LuB3O6 in C2
functional: DFT-PBE
cell volume V (20 atoms): 252.7 Å³

Ni3P in I-4
functional: DFT-PBEsol
cell volume: 337.3 Å³
number of atoms in the cell: 32

PtV2Te3 in P21/m
functional: r2SCAN+rVV10
unit cell volume: 268.8 Å³
number of atoms in the cell: 12

NiMnCr2O6 in R3
functional: r2SCAN+U
unit cell volume (hexagonal axes, Z = 3): 288.6 Å³

HfTiSi4 in F222
functional: PET-OMat-S (machine-learned potential)
cell volume: 366.4 Å³
number of formula units Z: 4

HfPd2Se6 in C2/m
functional: rVV10
cell volume: 429.9 Å³
number of formula units Z: 2

Mg2Ni3Ge in P63/mmc
functional: DFT-r2SCAN
cell volume: 160.7 Å³
number of atoms in the cell: 12
volume per atom: 13.39 Å³

MgAl2GeO6 in R-3
functional: MACE-MPA-0 (machine-learned potential)
volume of the unit cell (hexagonal axes, 30 atoms): 309.9 Å³

ScZr2Te4 in C2/m
functional: r2SCAN+rVV10
unit cell volume (14 atoms): 384.9 Å³
volume per atom: 27.49 Å³

Ba8S7O in P-3m1
functional: DFT-PBEsol
conventional cell volume (Z = 1): 475.6 Å³

K4Cu3(HAsO4)2(AsO4)2 in P21/c
functional: r2SCAN+U
volume of the unit cell (Z = 2): 805.6 Å³

TaNb3Se8 in P2/m
functional: GFN1-xTB (tight binding)
unit-cell volume: 221.1 Å³
number of atoms in the cell: 12